Computed values

r²SCAN+rVV10 shifted to the HSE06 gap gives trigonal Ba6Br2ClP3 (P-3m1) a refractive index at 589 nm (across c) of 2.69 and a refractive index at 589 nm (along c) of 2.64. HSE06 gives the vacancy-F pair (VO–FO) in alpha-quartz silicon dioxide (P3221) a metastable transition level above valence band (+2/+1) of 1.11 eV and a metastable transition level below conduction band (+2/+1) of 6.67 eV.